DFT results

At the optB88-vdW level, rhombohedral CuNi3 [R-3m, No. 166] shows an average DOS within approximately ±0.4 eV of the Fermi level of 1.318 states/eV per atom, a degree of spin polarisation around EF of -50.90 % and a largest atomic spin magnetic moment of 0.599 Bohr magnetons.